Calculated properties

PBEsol gives Ga₃AlAsBi₃ (space group Pmm2, No. 25) a θD from elastic constants of 204.0 K.